First-principles data

When Ba₃InZr₂O₉ (space group No. 164) is calculated with r2SCAN, the volume of the unit cell (15 atoms) is 226.1 Å³.

We ran PBE+D3(BJ) on VPt₂Se₆ (space group No. 12) and found that its volume of the unit cell (18 atoms) is 360.7 Å³.

We ran HSE06 on Rb₄Dy₃BiO₈ (space group No. 194) and found that its volume of the unit cell (Z = 2) is 556.5 Å³.

We ran r2SCAN on ordered ZnSiAs₁.₅P₀.₅ (space group No. 5) and found that its volume of the unit cell is 332.6 Å³ and its number of atoms in the cell is 16.

When WMo2N3 (space group P-6m2) is calculated with SevenNet-0 (machine-learned potential), the volume of the unit cell is 122.7 Å³ and the number of atoms in the cell is 12.

When CdIrF₆ (space group No. 148) is calculated with SevenNet-l3i5 (machine-learned potential), the volume of the unit cell (hexagonal axes) is 385.7 Å³, the number of atoms in the cell is 24 and the volume per atom is 16.07 Å³.

We ran r²SCAN+rVV10 on Y2ScZrSb4 (space group P2/m) and found that its volume of the unit cell is 216.2 Å³, its number of formula units Z is 1 and its volume per atom is 27.02 Å³.

When wurtzite CdTe (space group P63mc) is calculated with r2SCAN, the volume of the unit cell is 141.2 Å³, the number of formula units Z is 2 and the volume per atom is 35.29 Å³.

We ran r2SCAN on TiCoGe (space group No. 189) and found that its volume of the unit cell (Z = 3) is 121.4 Å³.

We ran r2SCAN on CdGeAsP (space group No. 24) and found that its volume of the unit cell is 381.4 Å³ and its number of atoms in the cell is 16.

When K3DyOs2O9 (space group P-3m1) is calculated with r2SCAN, the volume of the unit cell is 195.8 Å³ and the number of atoms in the cell is 15.

We ran r²SCAN+rVV10 on Hg₂TiTe₄ (space group No. 82) and found that its volume of the unit cell is 466.6 Å³ and its number of atoms in the cell is 14.